crystal; space group; method; result
Sc4P3Bi; Pm-3m; SOGGA11; "cell volume 171.8 Å³; number of formula units Z 1"
Zr2BS; P63/mmc; MACE-MPA-0 (machine-learned potential); "cell volume 131.8 Å³; number of formula units Z 2"
Bi1 O6 Pb2 Ta1; Pmm2; SCAN+rVV10; "cell volume 165.1 Å³; number of atoms in the cell 10"
cupric selenide (CuSe); P4_2/mmc; MACE-MPA-0 (machine-learned potential); cell volume (Z = 2) 84.72 Å³
ScPS2Se2; P1; r2SCAN; "cell volume 151.2 Å³; number of formula units Z 1"
C2 Er1 Ni1; Amm2; MACE-MPA-0 (machine-learned potential); "cell volume 95.80 Å³; number of formula units Z 2; volume per atom 11.98 Å³"
face-centered cubic zinc metal; -; PET-OMat-S (machine-learned potential); cell volume (4 atoms) 60.75 Å³
face-centered cubic elemental tantalum; -; OFR2; cell volume (4 atoms) 73.35 Å³
L12 TiRh3; -; PET-OMAD-S (machine-learned potential); cell volume (4 atoms) 54.75 Å³
ordered Nb2In0.5Ga0.5; C2/m; PBEsol; cell volume (12 atoms) 213.0 Å³
Au1 Br2 Cs2 I3; P-1; PBEsol; cell volume (Z = 1) 343.6 Å³
Ca1 Nb2 O4; Pbcm; PBE0; cell volume (28 atoms) 349.2 Å³
H1 Na1 Pb1; P2_1/m; PBEsol; "cell volume 131.6 Å³; number of atoms in the cell 6"
rubidium hexafluoroplatinate(IV) (Rb2PtF6); P-3m1; SevenNet-0 (machine-learned potential); "cell volume 160.5 Å³; number of formula units Z 1"
Al1 As2 Zr6; P-62m; HISS; "cell volume 181.1 Å³; number of formula units Z 1"
Ru7 Ta4 Ti1; P3m1; r2SCAN; "cell volume 188.2 Å³; number of formula units Z 1"
Ba2 Bi3 La2; R-3m; r2SCAN+rVV10; "cell volume (hexagonal axes, 21 atoms) 961.4 Å³; volume per atom 45.78 Å³"
Al1 O7 Ta1 W1; P-1; r2SCAN+rVV10; "cell volume (40 atoms) 423.6 Å³; volume per atom 10.59 Å³"
N1 Zn1 Zr3; Pm-3m; HSE06; "cell volume 86.61 Å³; number of atoms in the cell 5"
Si3 Sn1; P3m1; LDA; "cell volume 91.12 Å³; number of formula units Z 1; volume per atom 22.78 Å³"
CrB-type HfPt; -; rVV10; "cell volume (8 atoms) 155.1 Å³; volume per atom 19.39 Å³"
S4 Sn1 Zr1; P-3m1; r2SCAN+rVV10; "cell volume (6 atoms) 137.5 Å³; volume per atom 22.91 Å³"
B1 N1 S2 Sn4; P-3m1; PET-OMat-S (machine-learned potential); "cell volume 158.4 Å³; number of atoms in the cell 8"
Ag1 Cu5; P4/mmm; MACE-MPA-0 (machine-learned potential); "cell volume 78.46 Å³; number of formula units Z 1; volume per atom 13.08 Å³"